Simulation summary

Within PET-OMat-S (machine-learned potential), Sc6GeSe2S3 in C2/m is found to have a cell volume (Z = 2) of 462.8 Å³ and a volume per atom of 19.28 Å³.

AuReN₂ in P6̄m2, #187 was studied in DFT (r2SCAN), where its cell volume equals 46.92 Å³, its number of formula units Z equals 1 and its volume per atom equals 11.73 Å³.

Within PET-OMat-S (machine-learned potential), Pb₅ZnS₂Te₄ in Cm, #8 is found to have a cell volume of 819.3 Å³ and a number of atoms in the cell of 24.

FeNi5 in Pmmm was studied in DFT (PBEsol), where its cell volume equals 62.97 Å³, its number of formula units Z equals 1 and its volume per atom equals 10.50 Å³.